Computed values

Compound, Symmetry, Case, Functional, Result
Sr2Pd4Ga3Bi, P-4m2, -, r²SCAN, N_4d(E_F) of Sr in states/(eV·Sr atom) 0.34; N_4d(E_F) of Pd in states/(eV·Pd atom) 0.22; N_4s(E_F) of Ga in states/(eV·Ga atom) 0.072; N_4p(E_F) of Ga in states/(eV·Ga atom) 0.48; N_6s(E_F) of Bi in states/(eV·Bi atom) 0.035; N_6p(E_F) of Bi in states/(eV·Bi atom) 0.48
Fr2OsCl6, Fm-3m, -, r²SCAN+rVV10, effective valence band density of states (300 K) 1.1e+21 cm^-3; energy separation to the next valence band of the same spin 1.72 eV; depth of the opposite-spin valence-band top below the VBM 0.50 eV
Hf5Co, P4/mmm, -, LDA (VWN), D(E) averaged from about 0.2 eV below to about 0.2 eV above E_F 1.090 states/eV per atom
alpha-Ca(BH4)2, Fddd, -, r²SCAN, hydrostatic pressure coefficient of the energy gap -136 meV/GPa; calculated dE_g/d ln V 2.76 eV; calculated derivative of the smallest direct gap with respect to ln V 2.76 eV; K 20.3 GPa
VFeB, Cmcm, -, r²SCAN + SOC, m_orb(V) for M ∥ c -0.015 Bohr magnetons; V orbital moment for magnetization along the a axis -0.015 Bohr magnetons
AgCrP2S6, P2/c, -, r²SCAN+rVV10, centroid of the Ag-projected phonon DOS 54 1/cm; centroid of the Cr-projected phonon DOS 228 1/cm; centroid of the P-projected phonon DOS 408 1/cm; centroid of the S-projected phonon DOS 256 1/cm
Ca2PbO4, Pbam, at 600 K, r²SCAN, size of cubic forces relative to harmonic forces in per cent for classical thermal motion 25; % of heat-carrying phonon scattering from 4ph processes 12; percentage of κ_lat carried by phonon coherences 13
chalcopyrite AgAlS2, I-42d, at 300 K, r²SCAN, size of cubic forces relative to harmonic forces in per cent for classical thermal motion 21; % of heat-carrying phonon scattering from 4ph processes 30; percentage of κ_lat carried by phonon coherences 15